DFT results

Crystal  Symmetry  Functional  Remark  Result
ZnGeO2  C2/m  rev-vdW-DF2  -  unit cell volume 192.1 Å³; number of atoms in the cell 16
HfGeSi4N8  F-43m  GGA-PBE  -  unit cell volume (Z = 4) 541.3 Å³
Ca-Bi compound CaBi3  Cmcm  r²SCAN+rVV10  -  unit cell volume 502.4 Å³; number of atoms in the cell 16; volume per atom 31.40 Å³
InGa3Se2S2  P3m1  optB88-vdW  -  unit cell volume 204.0 Å³; number of atoms in the cell 8
FeSb3(PO4)6  R3  r²SCAN+U  -  unit cell volume (hexagonal axes) 1334 Å³; number of formula units Z 3; volume per atom 13.08 Å³
SnSiO4  C2  PET-OMAD-S (machine-learned potential)  -  unit cell volume 434.3 Å³; number of formula units Z 4
nickel silicide (Ni3Si)  Fm-3m  GGA-PBEsol  -  unit cell volume 167.3 Å³; number of atoms in the cell 16
AgSbTeS  Pnma  vdW-DF3-opt2  -  unit cell volume 445.4 Å³; number of formula units Z 4; volume per atom 27.84 Å³
delta-Ni5Ga3  -  WC  -  unit cell volume (16 atoms) 185.2 Å³
SrCaMnBiO6  Cm  GGA-PBEsol  -  unit cell volume 254.0 Å³; number of formula units Z 2; volume per atom 12.70 Å³
Zn5CN2  R-3m  r²SCAN+rVV10  -  unit cell volume (hexagonal axes) 328.8 Å³; number of atoms in the cell 24
Mg2ZnReN4  Pmn21  r²SCAN  -  unit cell volume 202.1 Å³; number of formula units Z 2
Ba-Pd-Zn compound BaPd2Zn3  P6/mmm  r²SCAN+rVV10  -  unit cell volume (Z = 1) 115.3 Å³; volume per atom 19.21 Å³
LuBiO2I2  P4mm  optB88-vdW  -  unit cell volume (6 atoms) 146.1 Å³; volume per atom 24.34 Å³
Ga3B3As4Bi2  P3m1  PET-OMAD-S (machine-learned potential)  -  unit cell volume 243.9 Å³; number of atoms in the cell 12
SrAu2Ga2  P4/nmm  r²SCAN  -  unit cell volume (Z = 2) 213.5 Å³; volume per atom 21.35 Å³
Co-Al compound CoAl3  P4_2/mnm  PET-OMat-S (machine-learned potential)  -  unit cell volume 246.3 Å³; number of formula units Z 4
Ta-Ir-Ag compound Ta4IrAg3  Pmmm  GGA-PBEsol  -  unit cell volume (8 atoms) 131.8 Å³
Ba2As3P4Br  P2_1/m  r²SCAN+rVV10  -  unit cell volume (20 atoms) 542.2 Å³; volume per atom 27.11 Å³
hafnium tin carbide (Hf4SnC3)  P6_3/mmc  r²SCAN+rVV10  -  unit cell volume (16 atoms) 236.6 Å³; volume per atom 14.79 Å³
GeSiO4  Cmmm  PET-OMAD-S+D3(BJ) (machine-learned potential)  -  unit cell volume 102.1 Å³; number of atoms in the cell 12; volume per atom 8.509 Å³
NiCr2O4  Fd-3m  PBE0  -  unit cell volume 574.0 Å³; number of formula units Z 8
Sc-Ta-Fe compound ScTaFe4  F-43m  GGA-PBE  -  unit cell volume (Z = 4) 326.6 Å³
rubidium potassium ytterbium sulfide (RbK2Yb3S6)  C2/m  r²SCAN  doubtful  unit cell volume 620.8 Å³; number of atoms in the cell 24; volume per atom 25.86 Å³